At the SevenNet-l3i5 (machine-learned potential) level, Mg₂ZrTiO₆ in Amm2, orthorhombic shows a unit-cell volume of 280.8 Å³, a number of formula units Z of 2 and a volume per atom of 14.04 Å³.

According to PBEsol, RhSn₂ in Fddd, orthorhombic has a unit-cell volume (Z = 16) of 943.9 Å³.

According to PET-OMAD-S (machine-learned potential), HfTaW₄ in Cmmm, orthorhombic has a unit-cell volume (Z = 2) of 200.5 Å³.

At the LDA level, RuIrAgTi in P3m1, trigonal shows a unit-cell volume (Z = 1) of 58.12 Å³.

At the r2SCAN level, Fe₅Sn in C2/m, monoclinic shows a unit-cell volume (Z = 2) of 157.3 Å³.

At the LDA level, ZrTa in Cmmm shows a unit-cell volume of 75.79 Å³, a number of atoms in the cell of 4 and a volume per atom of 18.95 Å³.

According to r2SCAN, Ba₈Sr₇WO₄(O₂)₁₄ in P1, triclinic has a unit-cell volume of 777.1 Å³ and a number of formula units Z of 1.

According to r2SCAN, LuPb in I4₁/amd, tetragonal has a unit-cell volume of 212.8 Å³ and a number of formula units Z of 4.

At the BLYP level, AgNbO₃ in Pbcm, orthorhombic shows a unit-cell volume of 526.8 Å³ and a number of formula units Z of 8.

According to MACE-MPA-0 (machine-learned potential), AlGaO₃ in R3c, rhombohedral has a unit-cell volume (hexagonal axes, Z = 6) of 279.4 Å³ and a volume per atom of 9.312 Å³.

According to r2SCAN, Mn₃SnN in Cmcm, orthorhombic (remark: doubtful: it relaxed to a cell whose proportions differ from the given one's by over 8%) has a unit-cell volume of 287.3 Å³ and a number of atoms in the cell of 20.

At the r²SCAN+rVV10 level, SbO(PO₄) in C2/c, monoclinic shows a unit-cell volume of 344.4 Å³, a number of atoms in the cell of 28 and a volume per atom of 12.30 Å³.

At the LDA level, SnGeO₂ in P4/nmm, tetragonal shows a unit-cell volume of 119.2 Å³, a number of formula units Z of 2 and a volume per atom of 14.89 Å³.

According to r2SCAN, Ag2HgBr4 in I-4 has a unit-cell volume of 444.6 Å³ and a number of atoms in the cell of 14.

According to PBEsol, scheelite-type BaWO₄ has a unit-cell volume of 396.9 Å³, a number of formula units Z of 4 and a volume per atom of 16.54 Å³.

At the r²SCAN+U level, CsNiAsO₄ in R3̄, rhombohedral shows a unit-cell volume (hexagonal axes) of 693.8 Å³, a number of formula units Z of 6 and a volume per atom of 16.52 Å³.